Simulation summary

When triclinic Al1 Cu1 S1 Se1 (P1) (ordered P1 structure with 58% unlike-atom pairs) is calculated with DFT-HSE06, the total energy with respect to the I212121-ordered phase is -0.035 meV atom⁻¹.